Compound & Symmetry & Method & Remark & Result \\
\hline
InTa4S8 & P63/mmc & r²SCAN & - & unit-cell volume 616.7 Å³; number of formula units Z 2 \\
ZrGeS3Se & Cmc21, no. 36 & r2SCAN+D3(BJ) & - & unit-cell volume 536.5 Å³; number of formula units Z 4; volume per atom 22.36 Å³ \\
CaSc$_2$Au$_3$ & P4/mmm, No. 123 & r²SCAN & - & unit-cell volume 124.0 Å³; number of formula units Z 1 \\
SnSi3O8 & P3m1 & rigid-ion Morse (force field) & - & unit-cell volume (12 atoms) 235.6 Å³ \\
La$_2$Co$_2$O$_3$S$_2$ & I4/mmm, No. 139 & r²SCAN & - & unit-cell volume 286.9 Å³; number of atoms in the cell 18 \\
Hf$_3$Zr$_2$In$_3$ & Pmmm, No. 47 & r²SCAN & - & unit-cell volume 174.7 Å³; number of formula units Z 1; volume per atom 21.84 Å³ \\
cristobalite silica & P4$_1$2$_1$2, No. 92 & Tersoff (force field) & - & unit-cell volume 183.7 Å³; number of formula units Z 4; volume per atom 15.31 Å³ \\
monoclinic hafnium oxide & P2$_1$/c, No. 14 & PBE & - & unit-cell volume 138.7 Å³; number of atoms in the cell 12 \\
Au2InGaTe4 & I-42m & r²SCAN & - & unit-cell volume 507.6 Å³; number of atoms in the cell 16 \\
Sr$_2$YScPt$_4$Zn$_2$ & C222, No. 21 & r²SCAN & - & unit-cell volume (Z = 2) 440.4 Å³ \\
Sn$_3$Te$_2$S$_{10}$ & P$\bar{1}$, No. 2 & r2SCAN+rVV10 & - & unit-cell volume (Z = 1) 360.2 Å³ \\
ordered Ge$_{0.75}$Si$_{0.25}$ & R3m, No. 160 & PET-MAD-S 1.6 (machine-learned potential) & - & unit-cell volume (hexagonal axes) 265.5 Å³; number of atoms in the cell 12 \\
PbCr$_3$O$_7$ & P2$_1$/m, No. 11 & PBE+U & - & unit-cell volume (22 atoms) 262.7 Å³ \\
Ti4SnC2Te & P-6m2 & r²SCAN & - & unit-cell volume 120.3 Å³; number of formula units Z 1 \\
Mn$_6$BGe$_2$ & P$\bar{6}$2m, No. 189 & SevenNet-l3i5 (machine-learned potential) & doubtful: it relaxed to a cell whose proportions differ from the given one's by over 8% & unit-cell volume 102.4 Å³; number of formula units Z 1; volume per atom 11.38 Å³ \\
rock-salt SrTe & Fm-3m & SevenNet-0 (machine-learned potential) & - & unit-cell volume (Z = 4) 304.5 Å³ \\